Simulation summary

Within r2SCAN+D3(BJ), Sb4Se3Te3 (R-3m) is found to have a lattice constant a of 4.155 Å, a lattice constant c of 59.65 Å, a density of 6.183 g/cm³ and a mean distance to the nearest neighbour of 2.929 Å.

Within r²SCAN, orthorhombic Sc₄GeP₂ (#63) is found to have a bulk modulus of 89 GPa.

Within HSE06+BSE, monoclinic SrTa₂V₂O₁₁ (#8) is found to have a binding energy of the lowest direct exciton of 1.078 eV, an energy of the lowest bright exciton of 3.385 eV and a refractive index at 589 nm with excitons of 2.175.

orthorhombic CH₃KN₂O (#61) was studied in r2SCAN+rVV10, where its rms displacement at 298 K (H, a) equals 0.179 Å, its rms displacement at 298 K (H, b) equals 0.203 Å and its rms displacement at 298 K (H, c) equals 0.183 Å.

monoclinic SeOCl₂ (#14) was studied in HSE, where its theoretical least direct gap equals 4.38 eV and its theoretical band gap with spin-orbit coupling equals 4.32 eV.

monoclinic RbCdVCl₆ (#5) was studied in r2SCAN+U+rVV10, where its Curie Weiss temperature equals -3.5 K.

Within r2SCAN with HSE06 band edges, an Al-for-Sn substitution in cubic Lu₂Sn₂O₇ (#227) (remark: further charges may be stable) is found to have a transition level above valence band (0/-1) of 0.96 eV and a transition level below conduction band (0/-1) of 3.46 eV.

Within r²SCAN, monoclinic CoNi₂ (#12) is found to have an electrons per atom (filled shells, Co 3d) of 7.7, a band centre from the Fermi level (filled shells, Co 3d) of -3.04 eV, an electrons per atom (filled shells, Ni 3d) of 8.8 and a band centre from the Fermi level (filled shells, Ni 3d) of -2.43 eV.

Within r²SCAN, triclinic CaZn₂(PO₄)₂ (#2) (at T = 600 K) is found to have a lattice thermal conductivity within one 100 nm grain (a) of 1.3 W/(m K), a lattice thermal conductivity within one 100 nm grain (b) of 1.1 W/(m K) and a lattice thermal conductivity within one 100 nm grain (c) of 1.2 W/(m K).

Within HSE06 with spin–orbit coupling, InGaN2 (I-42d) is found to have a undoped Seebeck coefficient (a, 900 K) of -594 μV/K and a undoped Seebeck coefficient (c, 900 K) of -582 μV/K.

Within r2SCAN+D3(BJ), trigonal CdCl₂ (#164) is found to have a lowest optical phonon at the zone centre (negative if imaginary) of 139.7 cm⁻¹, a mean lattice thermal conductivity at 300 K of 2.642 W/(m K), a lattice thermal conductivity across the c axis at 300 K of 3.522 W/(m K) and a mean lattice thermal conductivity at 300 K with a single isotope of each element of 2.663 W/(m K).

orthorhombic PbNb₆S₁₆ (#38) was studied in r²SCAN, where its formation energy equals -0.81 eV/atom.